DFT results

Task: estimate the DFT (LDA) result for LaY2TiO in P4/mmm (on the lattice of LaY2ZrO).
Answer: density of electronic states g(E) within roughly 0.2 eV on either side of the Fermi level 1.170 states/eV per atom and highest spin moment of any atom 0.000 μ_B

Q: What does WC give for AgCu2Al4 in I4mm?
A: The density of electronic states g(E) within roughly 0.2 eV on either side of the Fermi level is 0.335 states/eV per atom.

Q: What does optB88-vdW give for CoVAl in I4mm?
A: The density of electronic states g(E) within roughly 0.2 eV on either side of the Fermi level is 0.952 states/eV per atom and the Fermi-surface average of vF is 2.028 10⁵ m/s.

Task: estimate the optB88-vdW result for Mo1 Ta3 W2 in No. 10.
Answer: density of electronic states g(E) within roughly 0.2 eV on either side of the Fermi level 0.713 states/eV per atom

Q: What does TM give for Pt6 Sb1 Zn1 in No. 123 (+1.2% equibiaxial strain in (001))?
A: The density of electronic states g(E) within roughly 0.2 eV on either side of the Fermi level is 0.560 states/eV per atom.

Task: estimate the DFT (LDA) result for Mo3 Nb5 in No. 123.
Answer: density of electronic states g(E) within roughly 0.2 eV on either side of the Fermi level 0.823 states/eV per atom

Q: What does DFT (LDA) give for Ga2 Sb1 in No. 194 (remark: doubtful)?
A: The density of electronic states g(E) within roughly 0.2 eV on either side of the Fermi level is 0.418 states/eV per atom.

Q: What does DFT (r2SCAN) give for Ca2 Lu1 O6 W1 in No. 12 (in the Sr2LuWO6 lattice)?
A: The density of electronic states g(E) within roughly 0.2 eV on either side of the Fermi level is 0.483 states/eV per atom.

Task: estimate the hybrid DFT (HSE06) result for Mg1 Mo3 in No. 223.
Answer: density of electronic states g(E) within roughly 0.2 eV on either side of the Fermi level 0.676 states/eV per atom, Hill shear modulus 67.99 GPa, isotropic Young's modulus in the Voigt–Reuss–Hill (VRH) scheme 184.1 GPa, elastic stiffness constant C11 389.2 GPa, elastic stiffness constant C12 120.5 GPa and elastic stiffness constant C44 41.50 GPa

Q: What does hybrid DFT (HSE06) give for a (100) slab of Ga2 Sn1 Sr1 Zn1 in No. 44 (8.9 Å thick layer) (remark: doubtful)?
A: The density of electronic states g(E) within roughly 0.2 eV on either side of the Fermi level is 0.289 states/eV per atom.

Task: estimate the r2SCAN+SOC result for Hf3ZrCN2 in R3m.
Answer: density of electronic states g(E) within roughly 0.2 eV on either side of the Fermi level 0.519 states/eV per atom

Task: estimate the hybrid DFT (HSE06) result for a (010) slab of MoAs2 (molybdenum diarsenide) in No. 36 (11.7 Å thick layer).
Answer: density of electronic states g(E) within roughly 0.2 eV on either side of the Fermi level 0.163 states/eV per atom

Task: estimate the MS2 result for LaAl3 (lanthanum trialuminide) in No. 221 (remark: doubtful).
Answer: density of electronic states g(E) within roughly 0.2 eV on either side of the Fermi level 0.449 states/eV per atom and Fermi-surface average of vF 6.109 10⁵ m/s

Q: What does rVV10 give for Mo1 S4 Zr1 in No. 6 (-1.5% equibiaxial strain in (001))?
A: The density of electronic states g(E) within roughly 0.2 eV on either side of the Fermi level is 0.630 states/eV per atom, the E_strained − E_unstrained is 5.677 meV per atom and the average in-plane stress (tensile positive) is -3.068 GPa.

Q: What does MS-PBEl give for TaS2 (tantalum disulfide) in No. 166?
A: The density of electronic states g(E) within roughly 0.2 eV on either side of the Fermi level is 0.500 states/eV per atom.

Task: estimate the DFT (LDA) result for B4 Co3 Fe1 in No. 25.
Answer: density of electronic states g(E) within roughly 0.2 eV on either side of the Fermi level 0.453 states/eV per atom, spin polarisation in the vicinity of the Fermi level 0.84 % and highest spin moment of any atom 0.449 μ_B

Q: What does SOGGA give for TiZnNi6 in Cmmm (on the lattice of ZrTiNi6)?
A: The density of electronic states g(E) within roughly 0.2 eV on either side of the Fermi level is 1.325 states/eV per atom, the spin polarisation in the vicinity of the Fermi level is -26.19 % and the highest spin moment of any atom is 0.183 μ_B.

Q: What does hybrid DFT (HSE06) give for a (11-20) slab of As1 La1 N1 Zn1 in No. 186 (8.0 Å thick layer)?
A: The density of electronic states g(E) within roughly 0.2 eV on either side of the Fermi level is 0.440 states/eV per atom.

Q: What does LDA (VWN) give for S4 Te2 Zr3 in No. 156?
A: The density of electronic states g(E) within roughly 0.2 eV on either side of the Fermi level is 0.272 states/eV per atom.

Q: What does MS2 give for Ag4 Sc5 Sn1 in No. 123?
A: The density of electronic states g(E) within roughly 0.2 eV on either side of the Fermi level is 0.793 states/eV per atom.

Task: estimate the DFT-PBEsol result for Co1 Ni4 Si3 Y2 in No. 115 (+1% uniaxial strain parallel to [100]).
Answer: density of electronic states g(E) within roughly 0.2 eV on either side of the Fermi level 0.824 states/eV per atom, spin polarisation in the vicinity of the Fermi level -20.78 %, highest spin moment of any atom 1.513 μ_B, E_strained − E_unstrained 0.659 meV per atom and uniaxial stress (tension positive) 1.619 GPa

Task: estimate the HISS+SOC result for Hf2 Mn2 Si4 V1 Zr1 in No. 8.
Answer: density of electronic states g(E) within roughly 0.2 eV on either side of the Fermi level 0.313 states/eV per atom

Q: What does DFT (r2SCAN) give for Bi2 Hf3 Nb1 P2 in No. 156?
A: The density of electronic states g(E) within roughly 0.2 eV on either side of the Fermi level is 0.338 states/eV per atom.

Task: estimate the hybrid DFT (HSE06) result for Zn3As2 (zinc arsenide) in No. 164 (in the Zn3Sb2 lattice).
Answer: density of electronic states g(E) within roughly 0.2 eV on either side of the Fermi level 0.165 states/eV per atom